First-principles data

Crystal & Method & Remark & Barrier height Φ$_{Bp}$ [eV] \\
\hline
rhombohedral Ti$_5$Al$_2$C$_3$(0001) deposited on rhombohedral Bi$_2$Se$_3$(0001) & r²SCAN+rVV10 with HSE06 band edges & this method failed a lab check: a barrier's change between two metals on one substrate & 0.46 \\
crystalline Ta3TiC4 on amorphous HfO2 with 4.5 O/nm² between them & r²SCAN with HSE06 band edges & a learned potential made the glass; doubtful & 2.075 \\
amorphous HfO$_2$–Re$_3$Ni interface & r²SCAN with HSE06 band edges & a learned potential made the glass; doubtful & 3.682 \\
Pb on amorphous HfO2 & r²SCAN with HSE06 band edges & a learned potential made the glass; doubtful & 3.752 \\